{"formula": "AlTlSe2", "sg": "#140", "xc": "r2SCAN and r2SCAN+rVV10", "ε_s": 28.4}
{"formula": "CuCo2O4", "sg": "I41/amd", "xc": "DFT-r2SCAN", "magnetic moment [μ_B/atom]": 0.00}
{"formula": "HfSbH", "sg": "#187", "xc": "DFT-r2SCAN", "avg. Bader charge (Hf) [e]": 1.69, "avg. Bader charge (Sb) [e]": -1.10, "avg. Bader charge (H) [e]": -0.59}
{"formula": "NpTl2GeSe4", "sg": "#10", "xc": "r2SCAN+rVV10", "nearest-neighbour Np–Se distance [Å]": 2.78, "nearest-neighbour Ge–Se distance [Å]": 2.82, "nearest-neighbour Tl–Se distance [Å]": 3.26}
{"formula": "FePt3B2", "sg": "Fmm2", "xc": "optB88-vdW", "remark": "doubtful: it includes the strain energy of another functional's geometry", "enthalpy of formation [eV/atom]": 0.02}
{"formula": "CuTe contact on β-Ga2O3(100)", "xc": "DFT-r2SCAN", "interfacial energy γ [J m⁻²]": 1.33}
{"formula": "Ga2Na2S3Se", "sg": "#160", "xc": "r2SCAN+D3(BJ)", "volume per atom [Å^3/atom]": 25.1}
{"formula": "ZnIrLa", "sg": "#187", "xc": "optB88-vdW", "lowest zone-centre optic mode frequency (negative when imaginary) [cm⁻¹]": 71.86}
{"formula": "CuLaCa", "sg": "#63", "xc": "DFT-r2SCAN", "interband ε_2 at 3 eV": 5.5, "interband ε_2 at 5 eV": 3.9}
{"formula": "Zn2PtPd", "sg": "#225", "xc": "DFT-r2SCAN", "lightness in the CIE L*a*b* color space": 77, "redness (a*)": 4, "yellowness (b*)": 1, "CIE 1976 a,b chroma": 4}
{"formula": "PbBeSb2", "sg": "#122", "case": "+2% biaxial strain in the (100) plane", "xc": "HSEsol", "N(E) within ~0.2 eV of E_F [states/eV per atom]": 0.041, "E_strained − E_unstrained [meV per atom]": 5.654, "mean in-plane stress σ_∥ (positive = tensile) [GPa]": 1.560}
{"formula": "Ga6Ni3La2", "sg": "#189", "xc": "DFT-r2SCAN", "enthalpy of formation [eV/atom]": -0.52}
{"formula": "Ag2CdGeO4", "sg": "I-4", "case": "holes", "xc": "r2SCAN+SOC", "remark": "The undoped crystal's own electrons and holes change the coefficient by 10 μV/K or more up to 10²⁰ per cm³ at 300 K, up to 10²⁰ at 600 K and up to 10²¹ at 900 K, and the second set's often at heavier doping and lower temperature too. Those values, of which some even have their sign reversed, hang on the overlap, and on giving electrons and holes the same relaxation time. r2SCAN can close a real gap. HSE06 gives these bands a gap of 0.83 eV", "thermoelectric power at 600 K and a carrier density of 1e+18 cm⁻³ [μV/K]": -40, "thermoelectric power at 600 K and a carrier density of 1e+19 cm⁻³ [μV/K]": -35, "thermoelectric power at 600 K and a carrier density of 1e+20 cm⁻³ [μV/K]": 20, "thermoelectric power at 600 K and a carrier density of 1e+21 cm⁻³ [μV/K]": 85}
{"formula": "LiYI4", "sg": "P2/m", "case": "(10-1) surface", "xc": "DFT-r2SCAN", "surface energy σ [J m⁻²]": 0.11}
{"formula": "Ca4GeSe5", "sg": "#79", "case": "Sn_Ge, 1 in 4", "xc": "B3LYP", "computed largest energy gap near the Fermi level [eV]": 3.243, "computed energy gap between occupied and unoccupied states [eV]": 3.243}
{"formula": "Ga2Cu2LaCa", "sg": "#164", "xc": "DFT-r2SCAN", "electronic DOS at the Fermi energy [per eV per atom]": 0.81}
{"formula": "BaSrCa2Ag2", "sg": "C2/m", "case": "2 + 2 superlattice", "xc": "optPBE-vdW", "N(E) within ~0.4 eV of E_F [states/eV per atom]": 0.930}
{"formula": "RhCo2", "sg": "#164", "case": "double counting: fixed, kelvin: 600", "xc": "PBEsol+DMFT at 600 K with a fixed double counting, paramagnetic", "charge gap of the paramagnetic DMFT solution [eV]": 0.0, "DMFT mass enhancement": 2.00, "γ_DMFT per f.u. [mJ/(mol K²)]": 31.6, "maximum persistent local magnetic moment along one axis in the paramagnetic state (DMFT) [μ_B]": 0.80, "maximum DMFT instantaneous local moment √⟨m_z²⟩ [μ_B]": 1.66}
{"formula": "TaHf3C4", "sg": "#65", "xc": "DFT-r2SCAN", "electronic DOS at the Fermi energy [per eV per atom]": 0.17}
{"formula": "MnCO3", "sg": "P2/c", "measured": "MnCO3 (rhodochrosite, R-3c): formation enthalpy -894.1 kJ/mol, or -1.853 eV/atom (298.15 K)", "xc": "r2SCAN+U", "enthalpy of formation [eV/atom]": -1.82}
{"formula": "Hg5Te4S", "sg": "I-4", "case": "face: (1 3 6)", "xc": "r2SCAN+rVV10", "area fraction of {136} facets in the Wulff shape [%]": 0.0}
{"formula": "Hg2NaF5", "sg": "#63", "xc": "DFT-HSE06", "computed lowest direct bandgap [eV]": 3.49, "computed energy gap including spin-orbit interaction [eV]": 3.10, "computed smallest direct gap including spin–orbit coupling (SOC) [eV]": 3.37}
{"formula": "Ga2Zn4Zr3", "sg": "#12", "xc": "DFT-r2SCAN", "real part of the dielectric function at 633 nm": 4.5, "imaginary part of the dielectric function at 633 nm": 20}
{"formula": "AlMn5Ta4", "sg": "#123", "xc": "DFT-r2SCAN", "Al-site V_zz [×10²¹ V/m²]": -0.76, "asymmetry parameter η of the Al EFG tensor": 0.00, "magnitude of the Al quadrupole coupling constant [MHz]": 2.69, "highest pure quadrupole resonance frequency of aluminum [MHz]": 0.807}